DFT results

the interface of InGaP (In content 6.25%) with AlGaP (Al content 68.75%) on a (110) AlP substrate was studied in HSE06 with spin–orbit coupling, where its ΔE_c (Al0.6875Ga0.3125P relative to In0.0625Ga0.9375P) equals -0.400 eV, its ΔE_v (In0.0625Ga0.9375P relative to Al0.6875Ga0.3125P) equals 0.428 eV, its theoretical band gap E_g of In0.0625Ga0.9375P equals 2.205 eV and its theoretical band gap E_g of Al0.6875Ga0.3125P equals 2.233 eV. SrZr0.75Hf0.25O3/Sr0.5Pb0.5Hf0.75Ti0.25O3 on SrZr0.75Hf0.25O3(001) was studied in a dielectric-dependent hybrid with spin–orbit coupling (remark: this method failed a lab check: barrier for electrons), where its ΔE_c (Sr0.5Pb0.5Hf0.75Ti0.25O3 relative to SrZr0.75Hf0.25O3) equals -1.255 eV. Within a dielectric-dependent hybrid with spin–orbit coupling, the interface of SrSnO3 with YScO3 on a (001) YScO3 substrate (remark: this method failed a lab check: barrier for electrons) is found to have a ΔE_c (YScO3 relative to SrSnO3) of 3.032 eV. Within HSE06 with spin–orbit coupling, the interface of SiGe (Ge content 87.5%) with Ge on a (001) Si0.125Ge0.875 substrate is found to have a ΔE_c (Ge relative to Si0.125Ge0.875) of -0.023 eV, a ΔE_v (Si0.125Ge0.875 relative to Ge) of -0.129 eV, a theoretical band gap E_g of Si0.125Ge0.875 of 0.859 eV and a theoretical band gap E_g of Ge of 0.707 eV. the interface of In0.125Al0.375Ga0.5P with In0.25Al0.1875Ga0.5625P on a (001) GaP substrate was studied in HSE06 with spin–orbit coupling, where its ΔE_c (In0.25Al0.1875Ga0.5625P relative to In0.125Al0.375Ga0.5P) equals 0.072 eV, its ΔE_v (In0.125Al0.375Ga0.5P relative to In0.25Al0.1875Ga0.5625P) equals -0.140 eV, its theoretical band gap E_g of In0.125Al0.375Ga0.5P equals 2.083 eV and its theoretical band gap E_g of In0.25Al0.1875Ga0.5625P equals 2.016 eV. SrHfO3/LaScO3 on LaScO3(001) was studied in a dielectric-dependent hybrid with spin–orbit coupling (remark: this method failed a lab check: barrier for electrons), where its ΔE_c (LaScO3 relative to SrHfO3) equals 0.283 eV. Within a dielectric-dependent hybrid with spin–orbit coupling, the interface of β-(Al0.375Ga0.625)2O3 with β-(In0.125Ga0.875)2O3 on a (010) β-Ga2O3 substrate is found to have a ΔE_c (β-(In0.125Ga0.875)2O3 relative to β-(Al0.375Ga0.625)2O3) of -1.009 eV, a theoretical band gap E_g of β-(Al0.375Ga0.625)2O3 of 5.781 eV and a theoretical band gap E_g of β-(In0.125Ga0.875)2O3 of 4.846 eV. Within a dielectric-dependent hybrid with spin–orbit coupling, PbZrO3/Ba0.5Ca0.5HfO3 on PbZrO3(001) (remark: this method failed a lab check: barrier for electrons) is found to have a ΔE_c (Ba0.5Ca0.5HfO3 relative to PbZrO3) of 1.393 eV. the interface of In0.3125Al0.6875As0.6875P0.3125 with GaAs on a (001) GaAs substrate was studied in HSE06 with spin–orbit coupling, where its ΔE_c (GaAs relative to In0.3125Al0.6875As0.6875P0.3125) equals -0.184 eV, its ΔE_v (In0.3125Al0.6875As0.6875P0.3125 relative to GaAs) equals -0.411 eV, its theoretical band gap E_g of In0.3125Al0.6875As0.6875P0.3125 equals 1.899 eV and its theoretical band gap E_g of GaAs equals 1.304 eV. Within HSE06 with spin–orbit coupling, Zn0.5625Cd0.4375Se/Zn0.8125Mg0.1875Se0.8125Te0.1875 on GaAs(001) is found to have a ΔE_c (Zn0.8125Mg0.1875Se0.8125Te0.1875 relative to Zn0.5625Cd0.4375Se) of 0.543 eV, a ΔE_v (Zn0.5625Cd0.4375Se relative to Zn0.8125Mg0.1875Se0.8125Te0.1875) of -0.126 eV, a theoretical band gap E_g of Zn0.5625Cd0.4375Se of 1.76 eV and a theoretical band gap E_g of Zn0.8125Mg0.1875Se0.8125Te0.1875 of 2.18 eV. Within a dielectric-dependent hybrid with spin–orbit coupling, the interface of BaTiO3 with KNbO3 on a (001) KNb0.5Sb0.5O3 substrate (remark: this method failed a lab check: barrier for electrons) is found to have a ΔE_c (KNbO3 relative to BaTiO3) of -0.357 eV. the interface of HgZnSe (Hg content 37.5%) with Hg0.375Mg0.625S0.625Se0.375 on a (001) Hg0.5625Mg0.4375S substrate was studied in HSE06 with spin–orbit coupling, where its ΔE_c (Hg0.375Mg0.625S0.625Se0.375 relative to Hg0.375Zn0.625Se) equals 0.266 eV, its ΔE_v (Hg0.375Zn0.625Se relative to Hg0.375Mg0.625S0.625Se0.375) equals 0.702 eV, its theoretical band gap E_g of Hg0.375Zn0.625Se equals 1.125 eV and its theoretical band gap E_g of Hg0.375Mg0.625S0.625Se0.375 equals 2.094 eV.